First-principles data

IrLa2Sn3 (Cm), 119Sn nuclear gamma resonance (NGR) spectrum by r2SCAN meta-GGA → ⟨δ⟩ relative to CaSnO3 or SnO2 2.01 mm/s
Sr2Rh3AuSn4 (P-4m2), 119Sn Mössbauer spectrum by r2SCAN meta-GGA → ⟨δ⟩ relative to CaSnO3 or SnO2 1.76 mm/s
IrMg2Sn2 (C2/m), 119Sn nuclear gamma resonance (NGR) spectrum by r2SCAN meta-GGA → ⟨δ⟩ relative to CaSnO3 or SnO2 1.90 mm/s
Cl8In2Sn3 (C2/m), 119Sn nuclear gamma resonance (NGR) spectrum by r2SCAN+rVV10 → ⟨δ⟩ relative to CaSnO3 or SnO2 4.14 mm/s
S4Sn3 (R-3m), 119Sn nuclear gamma resonance (NGR) spectrum by r2SCAN+rVV10 → ⟨δ⟩ relative to CaSnO3 or SnO2 2.86 mm/s